Calculated properties

Crystal  Space group  System  Functional  Remark  Result
rock-salt TmS  -  -  r²SCAN  -  stiffness matrix element C11 274 GPa; stiffness matrix element C12 30.3 GPa; stiffness matrix element C44 26.2 GPa
MgCd4Te5  I-4m2  Te vacancy, site 2c at 0 0.5 0.25  r2SCAN+rVV10 with HSE06 band edges  further charges may be stable  zero-phonon line for hole capture in charge state +1 1.33 eV; mean phonon energy E_ph for capture of a hole by the +1 charge state 7 meV; classical NMP hole-capture barrier (initial charge state +1) 0.00 eV
FrLi2P (francium lithium phosphide)  Pmmn  -  r2SCAN+rVV10  -  nearest-neighbour bond length d(Li–P) 2.53 Å; nearest-neighbour bond length d(Fr–Li) 3.50 Å
CoTeI  Pmmn  ultrathin sheet, 3-layer slab  rVV10  -  cleavage energy 0.4 J/m^2
L12 Pd3Sn  Pm-3m  -  r²SCAN  -  bulk modulus B_0 167 GPa
CaGa2Se4 (calcium gallium selenide)  P-42m  -  LDA  -  lowest zone-center optical phonon frequency (negative if imaginary) 59.12 cm⁻¹
a-IZO (Zn:In = 58:42)  -  -  r²SCAN  a learned potential made the glass  ε_s 14.362
cubic LiI(100)/hexagonal Li3N(10-10) heterostructure  -  -  r2SCAN+rVV10 with HSE06 band edges  -  valence band step from Li3N to LiI -2.99 eV; conduction band step from Li3N to LiI -0.0290 eV
Rh2CuSi (rhodium copper silicide)  Fm-3m  -  r²SCAN  -  absorption cross section per unit volume of a small sphere in water from 400 to 700 nm 17 μm²/μm³; absorption cross section per unit volume of a small sphere in water from 700 to 1350 nm 5.7 μm²/μm³
Mn2O3F  C2  -  r2SCAN+U  -  3d-projected electron count per Mn site in the occupied bands 4.8; centre of gravity of the occupied Mn 3d states with respect to the Fermi energy -4.50 eV; 2p-projected electron count per O site in the occupied bands 5.0; centre of gravity of the occupied O 2p states with respect to the Fermi energy -3.74 eV; 2p-projected electron count per F site in the occupied bands 5.6; centre of gravity of the occupied F 2p states with respect to the Fermi energy -5.59 eV
AlPSiSe  P3m1  -  PBEsol+D3(BJ)  -  volume 21 A^3/atom
Ni2CuAl intermetallic  Pmmn  -  PET-OMat-S (machine-learned potential)  -  isotropic shear modulus μ (Hill approximation) 53.51 GPa; E_Hill 145.1 GPa; Poisson's ratio from the Hill-averaged bulk and shear moduli 0.355; v_L (polycrystal) 5.650 km/s; shear sound speed (polycrystalline) 2.677 km/s; Debye temperature from elastic constants 396.6 K
Ag4InGa  Cmcm  -  r²SCAN  -  plasma energy ħω_p 6.00 eV; root mean square (RMS) electron velocity on the Fermi surface 10.8 ×10⁵ m/s; ρ_0 × λ 15.4 ×10⁻¹⁶ Ω m²; min. plasma freq. 5.33 eV; ħω_p (max) 6.66 eV; resistivity scaling figure of merit ρλ for the best axis 12.5 ×10⁻¹⁶ Ω m²
KCrP2Se2S5  C2  -  r2SCAN+rVV10 shifted to the HSE06 gap  -  optical absorption edge at 1 μm⁻¹ (direct transitions only) 2.85 eV; theoretical absorption threshold measured from the band-gap energy 0.10 eV; optical absorption edge at 10 μm⁻¹ (direct transitions only) 3.13 eV; coefficient of direct absorption for 589 nm light 0.00 per μm; ideal solar cell efficiency η (thickness L = 0.5 μm, direct absorption) 6.6 %
SrAuO2 (strontium gold oxide)  Pmma  -  r²SCAN  -  5d-projected electron count per Au site in the occupied bands 9.2; centre of gravity of the occupied Au 5d states with respect to the Fermi energy -4.35 eV; 2p-projected electron count per O site in the occupied bands 5.1; centre of gravity of the occupied O 2p states with respect to the Fermi energy -3.70 eV
CdHgZn4S2Te4  C222  -  LDA  doubtful: it includes the strain energy of another functional's geometry  enthalpy of mixing ΔH_mix from the I-4m2 end members CdZn2STe2 and HgZn2STe2 -0.081 meV/atom
a-Se-Sb-S (38 at.% Sb and 5 at.% S, balance Se)  -  -  r2SCAN+rVV10  -  ρ 5.150 g/cm3; mean bond length ⟨d⟩ 2.630 Å; formation energy per atom -0.174 eV atom⁻¹
Cu3Al2 intermetallic  R-3m  -  r²SCAN  -  aluminum electric field gradient (V_zz) 0.23 ×10²¹ V/m²; η_Q(Al) 0.02; absolute value of eQV_zz/h at the aluminum nucleus 0.810 MHz; highest NQR transition frequency for Al 0.243 MHz
Rb3LaCe2Te6 (rubidium lanthanum cerium telluride)  C2/m  -  HSE06  -  theoretical energy band gap 2.3 eV
PbS3 (lead sulfide)  P21/m  -  HSE06  -  theoretical energy band gap 0.4 eV
P-4m2 Ga2AsP(100) [zincblende (110)] on Pm-3m SrTiO3(110)  -  -  r2SCAN+rVV10  -  ideal work of separation 1.27 J/m^2; shortest nearest-neighbor distance across the interface 1.96 Å; interfacial dipole shift 1.39 eV
C12H10Na2O6P2  C2/c  -  r2SCAN+rVV10  -  mean Bader effective charge Q_B of Na 0.89 e; mean Bader effective charge Q_B of H 0.19 e; mean Bader effective charge Q_B of C -0.14 e; mean Bader effective charge Q_B of P 3.68 e; mean Bader effective charge Q_B of O -1.55 e
Ag3Ni2PtO6 (silver nickel platinum oxide)  C2/m  -  HSE06  -  max. abs. magnetic moment per Ni atom (within atomic spheres) 1.57 μ_B
Y3AlO (yttrium aluminum oxide)  Pm-3m  Ta_Y, 1 of 24 replaced  r²SCAN  doubtful  ΔE_sub 2.4 eV
PrTiGe (praseodymium titanium germanide)  P4/nmm  -  r²SCAN  -  formation enthalpy -0.7 eV atom⁻¹
MgBe2Te3 (magnesium beryllium telluride)  Cmc21  -  MPB, on r2SCAN with the gap of HSE06  -  minimum center-to-center spacing of two waveguides at a wavelength of 1550 nm 1609 nm
Sr2Fe2Ge2C  C2/m  -  r²SCAN  -  2p-projected electron count per C site in the occupied bands 3.5; centre of gravity of the occupied C 2p states with respect to the Fermi energy -2.99 eV
SrCaGaGeN  P21/m  -  r2SCAN shifted to the HSE06 gap  -  theoretical absorption threshold measured from the band-gap energy 1.00 eV; optical absorption edge at 10 μm⁻¹ (direct transitions only) 1.55 eV; coefficient of direct absorption for 589 nm light 31 per μm; ideal solar cell efficiency η (thickness L = 0.5 μm, direct absorption) 5.9 %
YMn7O12  Im-3  -  r2SCAN+U  -  ε_2^inter(3 eV) 1.9; ε_2^inter(5 eV) 4.9
Rb2PtF6 (rubidium platinum fluoride)  P-3m1  p-type carriers  HSE06 + spin-orbit coupling  The holes are so heavy that they may hop rather than move in bands, which the calculation assumes  thermopower at 900 K for a doping level of 1e+18 cm⁻³ 831 uV/K; thermopower at 900 K for a doping level of 1e+19 cm⁻³ 632 uV/K; thermopower at 900 K for a doping level of 1e+20 cm⁻³ 434 uV/K; thermopower at 900 K for a doping level of 1e+21 cm⁻³ 229 uV/K
Cu2InGaS4 (copper indium gallium sulfide)  I-4  -  r²SCAN  -  powder d_eff 19.9 pm/V; max. d_SHG (all polarizations parallel) 27.3 pm/V; Miller's ratio 0.061 pm/V
Ta5Nb4Rh intermetallic  P4/mmm  -  r²SCAN  -  ε′(633 nm) -10; imaginary permittivity ε″ at 633 nm 18